Calculations on amorphous B0.46Al0.28Si0.26O0.652N0.652 with r²SCAN+rVV10 (remark: a learned potential made the glass) yield a vibrational entropy (300 K) of 1.35 k_B per atom and a zero-point energy (ZPE) of 117 meV atom⁻¹. Calculations on orthorhombic Ru2Ge3 with r²SCAN yield a heat capacity Cv at 50 K of 26.0 J/(mol K), a heat capacity Cv at 100 K of 69.5 J/(mol K), a heat capacity Cv at 200 K of 105.0 J/(mol K), a heat capacity Cv at 298 K of 115.0 J/(mol K), a heat capacity Cv at 600 K of 122.0 J/(mol K) and a heat capacity Cv at 1000 K of 124.0 J/(mol K). With r²SCAN+rVV10, we obtain for amorphous Hf66Ta21Si13 oxide (remark: a learned potential made the glass) a vibrational entropy (300 K) of 2.36 k_B per atom and a zero-point energy (ZPE) of 73.3 meV atom⁻¹. Calculations on Ba7Ga(BO3)6 (R-3) with r²SCAN yield a hull distance of 11 meV atom⁻¹, an atomisation energy per atom of 6.17 eV/atom, a N(EF) of 0.39 per eV per atom, a γ_bare of 29.1 mJ/(mol K²) and a volumetric mass density of 4.89 g/cc. Calculations on Heusler VNi2Ga with GGA-PBEsol yield a minimum optical phonon frequency ω_min at the Γ point (imaginary modes negative) of 137.3 1/cm, a direction-averaged CLTE at 300 K of 14.85 ×10⁻⁶ K⁻¹, an average Grüneisen parameter at 300 K of 2.686, an isobaric heat capacity at 300 K of 99.96 J/(mol K) and an entropy at 298.15 K of 141.32 J/(mol K). Calculations on Lu2WMo (P4mm) with PBEsol+DMFT yield an electronic specific-heat coefficient γ of 7.816 mJ/(mol K²). With r²SCAN, we obtain for Ba2Pd6SiB (R-3m) a hull distance of 50 meV atom⁻¹, an atomisation energy per atom of 4.54 eV/atom, a N(EF) of 0.54 per eV per atom, a γ_bare of 12.7 mJ/(mol K²) and a volumetric mass density of 8.28 g/cc. Calculations on KLiRu2O8 (C2/m) with r²SCAN yield a hull distance of 52 meV atom⁻¹, an atomisation energy per atom of 4.33 eV/atom, a N(EF) of 0.59 per eV per atom, a γ_bare of 16.8 mJ/(mol K²) and a volumetric mass density of 3.32 g/cc. With PBEsol+DMFT, we obtain for TaW4MoAs6 (P3m1) (+1.6% uniaxial strain along [0001]) an electronic specific-heat coefficient γ of 29.39 mJ/(mol K²). With r²SCAN+rVV10, we obtain for ZnGaSnSb3 (Imm2) a hull distance of 32 meV atom⁻¹, an atomisation energy per atom of 2.85 eV/atom, a N(EF) of 0.003 per eV per atom, a γ_bare of 0.042 mJ/(mol K²), a volumetric mass density of 5.66 g/cc and an E_form (SOC) of -0.092 eV/atom. Calculations on AsP (R-3m) with r²SCAN+rVV10 yield a hull distance of 47 meV atom⁻¹, an atomisation energy per atom of 3.26 eV/atom, a N(EF) of 0.11 per eV per atom, a γ_bare of 0.52 mJ/(mol K²) and a volumetric mass density of 4.31 g/cc. With r²SCAN, we obtain for Sr2Pt3Au4 (Fmmm) a hull distance of 27 meV atom⁻¹, an atomisation energy per atom of 4.45 eV/atom, a N(EF) of 0.28 per eV per atom, a γ_bare of 5.85 mJ/(mol K²), a volumetric mass density of 14.19 g/cc and an E_form (SOC) of -0.614 eV/atom.